Computed values

Compound & Space group & System & Theory & Remark & Result \\
\hline
monolayer ZrNCl on Ni(100) & - & - & r2SCAN+rVV10 & - & unrelaxed work of separation 0.529 J/m²; spacing 2.463 Å; work function of the contact 5.071 eV; change of vacuum level on adding the sheet -0.416 eV \\
marinite Li$_{2}$Fe(SO$_{4}$)$_{2}$ & - & - & r2SCAN+U & - & bulk over shear modulus 1.73; longitudinal sound speed 5.54 km/s; transverse sound speed 3.16 km/s; mean sound speed 3.51 km/s; Debye temperature 460 K; minimum lattice thermal conductivity 1.3 W/(m K) \\
ScCoGa$_{2}$ & Pnma, orthorhombic & - & r2SCAN & - & mean interband ε2 from 800 to 2500 nm 30 \\
BaYSe2F & P4/mmm & - & PBEsol & - & mean electron effective mass 0.30 electron masses \\
Fe$_{2}$H$_{2}$Br$_{7}$ & P1, triclinic & - & r2SCAN+U+rVV10 & - & energy above hull 97 meV/atom; density 3.74 g/cm³ \\
Sc$_{7}$Pd$_{40}$Sn$_{8}$Si & I4/mmm, tetragonal & no spin & r2SCAN & - & density 9.67 g/cm³; cohesive energy 4.65 eV/atom; states at Fermi level 0.222 per eV per atom \\
LaMg$_{2}$NbN$_{4}$ & Pmn2$_{1}$, orthorhombic & - & r2SCAN & - & bulk modulus 114 GPa \\
BiCdS$_{2}$Br & C2/m, monoclinic & - & r2SCAN & - & mean electron effective mass 0.40 electron masses \\
Cmcm V2B3(111) on P63/mmc AuSn(0001) & - & - & r2SCAN+rVV10 & - & shortest distance across 2.05 Å \\
film of hexagonal GaN(11$\bar{2}$0) on orthorhombic MoO$_{3}$(100) & - & - & r2SCAN+rVV10 & - & work of separation 0.81 J/m²; shortest distance across 2.00 Å; interface dipole -0.60 eV \\
Tl$_{4}$CdHgSi$_{2}$Se$_{8}$ & P$\bar{4}$2m, tetragonal & - & HSE06 & doubtful & extinction coefficient at 589 nm 0.150 \\
Ca$_{2}$MgAs$_{2}$ & Cmc2$_{1}$, orthorhombic & O incorporated on the As sublattice (OAs), site 4a at 0 0.18 0.75 & r2SCAN+rVV10 with HSE06 band edges & - & unpaired electrons (charge +1) 0.00; unpaired electrons (charge 0) 1; unpaired electrons (charge -1) 0.00 \\
LaAm$_{3}$N$_{4}$ & Cmmm, orthorhombic & - & r2SCAN & - & sizes of spin moments (with spin-orbit coupling, N) 0.28 μB; net spin moment (with spin-orbit coupling) 17.47 μB per formula unit \\
YMnGaO5 & Pbam & - & r2SCAN+U and HSE06 & - & highest polar longitudinal frequency 786 cm-1 \\
film of tetragonal V$_{3}$B$_{2}$(100) on tetragonal TiAlN$_{2}$(001) [rock salt (100)] & - & - & r2SCAN+rVV10 & - & work of separation 4.39 J/m²; shortest distance across 2.03 Å; contact potential 1.99 eV \\
Si$_{5}$S$_{6}$ & C2/m, monoclinic & - & r2SCAN-L & - & density of states within about 0.4 eV of the Fermi level 0.299 states/eV per atom \\
manganese(II) perrhenate & C2/m, monoclinic & - & r2SCAN+U+rVV10 & - & formation energy -1.89 eV per atom \\
PdPt$_{2}$Te$_{2}$ & P$\bar{1}$, triclinic & - & r2SCAN & - & theoretical band gap with spin-orbit coupling 0.00 eV \\
tetragonal scheelite bismuth vanadate & - & Cr incorporated on the vanadium sublattice (Cr$_\text{V}$) & HSE06 & further charges may be stable & transition level above valence band (+1/-1) 1.61 eV; transition level below conduction band (+1/-1) 1.68 eV \\
hollandite KIr$_{4}$O$_{8}$ & C2/m, monoclinic & - & r2SCAN & - & elastic constant (C46) 1.4 GPa \\
film of tetragonal CuAlS$_{2}$(110) on tetragonal Si$_{3}$Ge(112) [diamond structure (110)] & - & - & r2SCAN+rVV10 & - & work of separation 1.90 J/m²; shortest distance across 2.25 Å \\
NiPtAu$_{8}$ & P4/m, tetragonal & - & HSE06 & - & highest zone-centre vibration of the computed cell 157.4 cm⁻¹; energy of mixing from PtAu4 and NiAu4 in the I4/m structure -1.730 meV/atom \\
WFe$_{4}$Pd & F$\bar{4}$3m, cubic & - & r2SCAN & - & states at the Fermi level per eV per atom of its element (W 5d) 0.71; states at the Fermi level per eV per atom of its element (Fe 3d) 0.68; states at the Fermi level per eV per atom of its element (Pd 4d) 0.25 \\
Cs$_{2}$GeCl$_{5}$Br & I4mm, tetragonal & -1.5% uniaxial strain along [001] & HSE06 & - & mean electron effective mass 0.64 electron masses \\